Calculated properties

Task: estimate the r2SCANh result for anti-Ruddlesden–Popper Ca4As2O (I4/mmm).
Answer: high-frequency relative permittivity 6.57, lowest zone-center optical phonon frequency 108 cm-1 and frequency of the highest optical mode at the Γ point (LO–TO splitting included) 476 cm-1

Q: What does r2SCAN+U and HSE06 give for rhombohedral NiGe(BO3)2 (R-3)?
A: The high-frequency relative permittivity is 3.46, the ε_ion is 4.65, the n is 1.86, the Δn is 0.101, the normal-incidence reflectivity from ε∞ is 0.090 and the αe is 9.23 Å³ per formula unit.

Q: What does r2SCAN give for tetragonal BaMgPF (P4/nmm)?
A: The high-frequency relative permittivity is 5.08, the ε_ion is 8.17, the n is 2.25, the Δn is 0.283, the normal-incidence reflectivity from ε∞ is 0.148 and the αe is 12.2 Å³ per formula unit.

Q: What does PBEsol+U give for monoclinic Ba3IrO6 (C2/m)?
A: The high-frequency relative permittivity is 6.71, the ε_ion is 15.7, the n is 2.59, the Δn is 0.200, the normal-incidence reflectivity from ε∞ is 0.196 and the αe is 25.7 Å³ per formula unit.